Computed values

crystal & space group & method & result \\
\hline
zinc-blende SiGe & - & PBEsol & cell volume V 170.1 Å³; number of formula units Z 4 \\
Zr10Rh9CuSn2Bi8 & P-4, #81 & r2SCAN & cell volume V (30 atoms) 651.3 Å³ \\